Computed values

With r²SCAN, we obtain for MgTa2Mn (P4/mmm) a conventional cell volume (12 atoms) of 211.1 Å³.